DFT results

formula; space group; functional; remark; highest Γ-point phonon frequency [cm^-1]
Fr2MoCuI6; Fm-3m; HSE06; "not the ground state; without LO-TO splitting"; 170